Computed values

When YAu4Sn (space group P6/mmm) is calculated with PET-OMat-S (machine-learned potential), the unit cell volume (Z = 1) is 127.3 Å³ and the volume per atom is 21.22 Å³.
When Ni<sub>2</sub>Pt<sub>4</sub>VTa (space group C222) is calculated with PET-OMat-S (machine-learned potential), the unit cell volume is 229.6 Å³, the number of formula units Z is 2 and the volume per atom is 14.35 Å³.
When PtFe<sub>5</sub> (space group R-3m) is calculated with EAM (force field) (remark: not the ground state), the unit cell volume (hexagonal axes, Z = 3) is 263.7 Å³.
When wurtz-kesterite SnZnLi<sub>2</sub>Se<sub>4</sub> is calculated with vdW-DF3-opt2, the unit cell volume is 395.4 Å³ and the number of formula units Z is 2.
When NbOI2 (space group C2) is calculated with PET-OMAD-S+D3(BJ) (machine-learned potential), the unit cell volume is 397.8 Å³, the number of formula units Z is 4 and the volume per atom is 24.86 Å³.
When PdCsBr<sub>3</sub> (space group C2/m) is calculated with r2SCAN+rVV10, the unit cell volume (20 atoms) is 702.4 Å³.
We ran r²SCAN on GaZnLa (space group P6<sub>3</sub>mc) and found that its unit cell volume (Z = 2) is 139.0 Å³.
We ran PW91 on ferroelectric TaLiO<sub>3</sub> and found that its unit cell volume (hexagonal axes) is 325.9 Å³, its number of atoms in the cell is 30 and its volume per atom is 10.86 Å³.
We ran HSE06 on AlCd<sub>2</sub>AgSe<sub>4</sub> (space group P1) and found that its unit cell volume (8 atoms) is 215.9 Å³.
When NbTaK<sub>2</sub>O<sub>6</sub> (space group P4/mmm) is calculated with r²SCAN, the unit cell volume is 127.3 Å³ and the number of formula units Z is 1.
When B20 CoSi is calculated with LDA, the unit cell volume is 82.39 Å³ and the number of formula units Z is 4.
When Hg<sub>6</sub>Se<sub>4</sub>TeS (space group Cm) is calculated with N12, the unit cell volume is 716.2 Å³, the number of atoms in the cell is 24 and the volume per atom is 29.84 Å³.
When bcc In is calculated with PBE, the unit cell volume is 55.39 Å³ and the number of atoms in the cell is 2.
We ran HSE06 on Pb2Cd2SSe3 (space group P3m1) and found that its unit cell volume is 262.4 Å³ and its number of formula units Z is 1.
When MoWTaN<sub>3</sub> (space group R3) is calculated with r²SCAN, the unit cell volume (hexagonal axes, Z = 3) is 187.2 Å³.
When YLiTe<sub>2</sub> (space group I4<sub>1</sub>/amd) is calculated with PET-OMat-S (machine-learned potential), the unit cell volume is 464.1 Å³ and the number of formula units Z is 4.
We ran HISS on Sc<sub>2</sub>Hg<sub>2</sub>Au<sub>2</sub>TeS<sub>5</sub> (space group P1) and found that its unit cell volume is 313.1 Å³ and its number of atoms in the cell is 12.
We ran r2SCANh on FeAsS (space group P2<sub>1</sub>/c) and found that its unit cell volume (12 atoms) is 168.7 Å³.
We ran PBEsol on SnCdNaKS<sub>4</sub> (space group I-4) and found that its unit cell volume (16 atoms) is 420.1 Å³.
We ran r²SCAN on Hg<sub>4</sub>S<sub>2</sub>SeTe (space group P3m1) and found that its unit cell volume (8 atoms) is 234.5 Å³ and its volume per atom is 29.32 Å³.
We ran r2SCAN+rVV10 on CuInZrTe4 (space group Pm) and found that its unit cell volume is 421.3 Å³ and its number of atoms in the cell is 14.
We ran HSE06 on CsCuC2 (space group P4/mmm) and found that its unit cell volume is 115.9 Å³ and its number of atoms in the cell is 4.
When PdIr<sub>2</sub>Ti<sub>3</sub> (space group P4/mmm) is calculated with PBEsol, the unit cell volume (Z = 1) is 88.75 Å³.
When ZnBaO<sub>2</sub> (space group P3<sub>1</sub>21) is calculated with SevenNet-l3i5 (machine-learned potential), the unit cell volume (12 atoms) is 210.8 Å³ and the volume per atom is 17.57 Å³.
We ran r2SCAN+rVV10 on Y6Mg3O2N2Se6F2 (space group P-1) and found that its unit cell volume (21 atoms) is 392.1 Å³.
When SnCdSSe (space group Pmm2) is calculated with rVV10, the unit cell volume (Z = 2) is 203.8 Å³.
When AlGaPSb (space group Pmm2) is calculated with r2SCAN+rVV10, the unit cell volume is 97.19 Å³, the number of atoms in the cell is 4 and the volume per atom is 24.30 Å³.
We ran r²SCAN on Al<sub>5</sub>Ir<sub>2</sub>Rh<sub>3</sub> (space group R-3m) and found that its unit cell volume (hexagonal axes, Z = 3) is 398.7 Å³.
When WTaO<sub>4</sub> (space group Pmn2<sub>1</sub>) is calculated with PBE, the unit cell volume (12 atoms) is 140.1 Å³.
When AgAsS2 (space group R-3m) is calculated with PBE, the unit cell volume (hexagonal axes, Z = 3) is 231.0 Å³.
When DyTiO3Cl (space group C2/m) is calculated with r²SCAN, the unit cell volume (Z = 4) is 356.4 Å³.
When AgRu<sub>2</sub>W (space group Fm-3m) is calculated with r2SCAN+SOC, the unit cell volume (Z = 4) is 238.1 Å³ and the volume per atom is 14.88 Å³.